Calculated properties

| formula | space group | functional | remark | result |
|---|---|---|---|---|
| MgPb₃S₄ | P3m1 | PET-OMat-S (machine-learned potential) | without LO-TO splitting | top zone-centre optical mode 306 cm-1 |
| Y₂MgGa₃ | Fmmm | r2SCAN | - | formation energy -0.59 eV/atom |